Crystal, Space group, Functional, Remark, Result
hexavanadium tridecaoxide, C2/m, r²SCAN+U, -, volume of the unit cell (38 atoms) 434.7 Å³
Ti₆SiC₂N₂, C2/m, GGA-PBEsol, -, volume of the unit cell 255.4 Å³; number of atoms in the cell 22
LaYPt₂Si₂, P-6m2, r2SCAN meta-GGA, -, volume of the unit cell (Z = 1) 125.6 Å³
tantalum monophosphide, Cmcm, GGA-PBEsol, -, volume of the unit cell (8 atoms) 119.5 Å³
double perovskite barium nickel tungstate, -, B3LYP, -, volume of the unit cell (Z = 4) 543.6 Å³
Hg₅ZnSe₅Te, Pmm2, SevenNet-l3i5 (machine-learned potential), -, volume of the unit cell 367.2 Å³; number of atoms in the cell 12; volume per atom 30.60 Å³
Pd₈AuIn₂, C2/m, r2SCAN meta-GGA, -, volume of the unit cell 351.8 Å³; number of atoms in the cell 22
BaCaZnBi₂, Cmc2₁, PET-OMAD-S+D3(BJ) (machine-learned potential), -, volume of the unit cell (Z = 4) 602.8 Å³; volume per atom 30.14 Å³
Mg2GaSbO6, R3, HSE06 hybrid DFT, -, "volume of the unit cell (hexagonal axes, Z = 3) 315.0 Å³; volume per atom 10.50 Å³"
TlGa₄AlSb₆, P3m1, rev-vdW-DF2, -, volume of the unit cell 370.1 Å³; number of atoms in the cell 12
SrMgGa2, Fm-3m, GGA-PBEsol, -, volume of the unit cell 364.9 Å³; number of formula units Z 4; volume per atom 22.81 Å³
ZnRh2NiC, P4/mmm, rev-vdW-DF2, -, volume of the unit cell (5 atoms) 60.47 Å³; volume per atom 12.09 Å³
indium(II) sulfide, I4/mcm, r²SCAN+rVV10, -, volume of the unit cell 397.8 Å³; number of atoms in the cell 16
CaLaY₂Te₄, P2/m, r2SCAN meta-GGA, -, volume of the unit cell (Z = 1) 249.3 Å³
IrPtRh₂Ni₂Al₆, I4mm, GGA-PBE, -, volume of the unit cell 319.2 Å³; number of formula units Z 2
CaAuLi₃, I4mm, SOGGA, -, volume of the unit cell 219.2 Å³; number of atoms in the cell 10
In₂Al₅As₄P₃, R3m, GGA-PBEsol, -, volume of the unit cell (hexagonal axes) 975.9 Å³; number of formula units Z 3
YSiB3O8, P212121, r2SCAN meta-GGA, -, volume of the unit cell 493.5 Å³; number of atoms in the cell 52
Heusler Co₂TiSi, -, "PET-OMat (a learned potential that was trained on PBE), at its own relaxed structure and not DFT's", -, volume of the unit cell (16 atoms) 189.6 Å³; volume per atom 11.85 Å³
Lu₂Zn₁₇, R-3m, GGA-PBEsol, -, "volume of the unit cell (hexagonal axes, 57 atoms) 850.5 Å³"
MnTe, P63/mmc, SCAN, not the ground state; doubtful: it relaxed to a cell whose proportions differ from the given one's by over 8%, volume of the unit cell 99.50 Å³; number of atoms in the cell 4; volume per atom 24.88 Å³
In3GaAlSb5, Pm, r2SCAN meta-GGA, -, volume of the unit cell 654.2 Å³; number of formula units Z 2
NaLi3InVO6, P1, GGA-PBEsol, -, volume of the unit cell (Z = 1) 146.2 Å³
TlAg₂SnBr₈, P-1, r²SCAN+rVV10, -, volume of the unit cell 354.6 Å³; number of formula units Z 1
AuCu3-type uranium trialuminide, -, DFT-LDA, not the ground state, volume of the unit cell (4 atoms) 73.44 Å³
SrTiO3, R3c, MS-B86bl, -, volume of the unit cell (hexagonal axes) 368.5 Å³; number of formula units Z 6
BiSb₃O₄Br₄, I4mm, PBE+D3(BJ), -, volume of the unit cell (Z = 2) 482.7 Å³
FrFeF₃, C2/c, r²SCAN+U, -, volume of the unit cell (20 atoms) 386.6 Å³
ThMgSbN, P63mc, r2SCAN meta-GGA, -, volume of the unit cell (Z = 2) 181.4 Å³
SiGe₇, Pmm2, GGA-PBEsol, -, volume of the unit cell (8 atoms) 179.3 Å³
WMoS₄, P-6m2, DFT-LDA, -, volume of the unit cell 101.9 Å³; number of atoms in the cell 6
La₂Rh₂Cd, P4/mbm, GGA-PBEsol, -, volume of the unit cell (Z = 2) 224.1 Å³; volume per atom 22.41 Å³